{"formula": "ordered Ga₀.₂Al₀.₈Sb", "sg": "#44", "case": "p-type carriers", "xc": "r2SCAN + spin-orbit coupling", "remark": "The undoped crystal's own electrons and holes change the coefficient by 10 μV/K or more up to 10¹⁸ per cm³ at 900 K, and the second set's often at heavier doping and lower temperature too. Those values hang on the gap, and on giving electrons and holes the same relaxation time. r2SCAN usually makes a gap too narrow. HSE06 gives these bands a gap of 1.38 eV", "highest power factor over relaxation time (with a coefficient of at least 100 microvolt per K, 900 K) [×10¹⁰ W/(m K² s)]": 32}
{"formula": "BiSr₂SbO₆", "sg": "#12", "case": "conduction electrons", "xc": "r2SCAN + spin-orbit coupling", "highest power factor over relaxation time (300 K) [×10¹⁰ W/(m K² s)]": 9.0, "highest power factor over relaxation time (600 K) [×10¹⁰ W/(m K² s)]": 28, "highest power factor over relaxation time (900 K) [×10¹⁰ W/(m K² s)]": 44}